DFT results

Crystal  Symmetry  System  Theory  Remark  Result
UO3  Pm-3m  self-trapped electron  r2SCAN  The perfect crystal gains by a distortion that a defect or a carrier set off in another calculation, so it is probably unstable at 0 K, and these numbers are for the undistorted form  trapping energy E_trap 0.55 eV; trap level below the conduction band edge 1.11 eV; lattice deformation energy 0.56 eV; activation energy for hopping 0.20 eV
ordered ZnGeAs0.5P1.5  C2  self-trapped hole  r2SCAN  no self-trapped carrier was found  trapping energy E_trap 0.00 eV
Li8N2Te  I4_1md  self-trapped electron  r2SCAN  no self-trapped carrier was found  trapping energy E_trap 0.00 eV
YF3  P-3c1  self-trapped hole  r2SCAN  -  trapping energy E_trap 1.73 eV; energy level above the valence band maximum 4.62 eV; lattice deformation energy 2.89 eV
LaCuOS  P4/nmm  self-trapped electron  r2SCAN  no self-trapped carrier was found  trapping energy E_trap 0.00 eV
TiGeO4  Cmmm  self-trapped electron  r2SCAN  -  trapping energy E_trap 0.02 eV; trap level below the conduction band edge 0.61 eV; lattice deformation energy 0.59 eV
BaAl(BO3)F2  P-62c  self-trapped hole  r2SCAN  -  trapping energy E_trap 1.19 eV; energy level above the valence band maximum 2.91 eV; lattice deformation energy 1.72 eV; activation energy for hopping 0.29 eV
InSiSe3  C2/m  self-trapped hole  r2SCAN+rVV10  no self-trapped carrier was found  trapping energy E_trap 0.00 eV